Q: What does r2SCAN give for cubic Mn<sub>4</sub>Co<sub>3</sub>Ni in Im-3m, No. 229?
A: The formation energy is -0.18 eV/atom.

Task: estimate the r2SCAN result for rhombohedral CaGa<sub>2</sub>O(BO<sub>3</sub>)<sub>2</sub> in R32, No. 155.
Answer: formation energy -2.53 eV/atom

Q: What does r2SCAN give for hexagonal Ba<sub>5</sub>Ga<sub>5</sub>Sn in P-6m2, No. 187?
A: The formation energy is -0.60 eV/atom.

Q: What does MACE-MPA-0 (machine-learned potential) give for hexagonal Mn<sub>5</sub>Fe in P-62m, No. 189?
A: The formation energy is -0.03 eV/atom.

Task: estimate the PBEsol result for hexagonal Zr<sub>3</sub>Ti<sub>3</sub>SiAs<sub>2</sub> in P-62m, No. 189.
Answer: formation energy -1.03 eV/atom

Task: estimate the optB86b-vdW result for monoclinic BaAl<sub>4</sub>Se<sub>7</sub> in Pc, No. 7.
Answer: formation energy -1.13 eV/atom

Task: estimate the r2SCAN result for monoclinic Zr<sub>2</sub>NiGa<sub>3</sub> in Cm, No. 8.
Answer: formation energy -0.65 eV/atom

Q: What does r2SCAN give for tetragonal CuAgAl<sub>2</sub> in P4/mmm, No. 123?
A: The formation energy is -0.07 eV/atom.

Q: What does rev-vdW-DF2 give for LiIn2SbTe2 in I-4m2?
A: The formation energy is -0.48 eV/atom.

Task: estimate the r2SCAN result for hexagonal CoNi in P-6m2, No. 187.
Answer: formation energy 0.01 eV/atom

Task: estimate the r2SCAN result for tetragonal BaTa<sub>5</sub>O<sub>8</sub> in P4/m, No. 83.
Answer: formation energy -2.75 eV/atom

Q: What does r2SCAN give for orthorhombic MnNiGe in Pnma, No. 62?
A: The formation energy is -0.32 eV/atom.

Q: What does PBEsol give for trigonal ordered PbSe<sub>0.5</sub>Te<sub>0.5</sub> in P3m1, No. 156?
A: The formation energy is -0.29 eV/atom.

Task: estimate the r2SCAN result for monoclinic Mn<sub>9</sub>Fe<sub>11</sub>Ge<sub>12</sub> in C2/m, No. 12.
Answer: formation energy -0.07 eV/atom

Task: estimate the r2SCAN result for monoclinic Na<sub>2</sub>Si<sub>3</sub>O<sub>7</sub> in C2/c, No. 15.
Answer: formation energy -2.74 eV/atom

Task: estimate the r2SCAN+rVV10 result for rhombohedral RbSH in R3m, No. 160.
Answer: formation energy -0.91 eV/atom
As measured, RbSH (R-3m) has a formation enthalpy of -0.902 eV/atom (298 K).

Q: What does r2SCAN+U give for a randomly substituted solid solution of YTi<sub>0.125</sub>V<sub>0.875</sub>O<sub>3</sub> in Pnma, No. 62?
A: The formation energy is -3.33 eV/atom.

Q: What does TM give for Fe6O in P-31m?
A: The formation energy is -0.09 eV/atom.

Q: What does PBEsol give for orthorhombic TlHgCl<sub>3</sub> in Pnma, No. 62?
A: The formation energy is -0.82 eV/atom.

Task: estimate the r2SCAN result for rhombohedral Ba<sub>2</sub>Pd<sub>3</sub>Sn in R-3m, No. 166.
Answer: formation energy -0.64 eV/atom

Task: estimate the r2SCAN+U result for K2CdNiF6 in Fm-3m.
Answer: formation energy -2.69 eV/atom

Task: estimate the r2SCAN result for tetragonal Zr<sub>5</sub>Ni<sub>2</sub>Sb in I4/mcm, No. 140.
Answer: formation energy -0.46 eV/atom

Q: What does r2SCAN give for orthorhombic TiGe in Pnma, No. 62?
A: The formation energy is -0.63 eV/atom.

Task: estimate the LDA result for monoclinic Ta<sub>4</sub>P<sub>4</sub>TeSe<sub>3</sub> in C2, No. 5 (remark: doubtful: it includes the strain energy of another functional's geometry).
Answer: formation energy -0.66 eV/atom